| crystal | symmetry | theory | cell volume V (12 atoms) [Å³] | volume per atom [Å³] |
|---|---|---|---|---|
| CdHg₅S₄Se₂ | P1, no. 1 | PET-OMat-S+D3(BJ) (machine-learned potential) | 291.3 | 24.28 |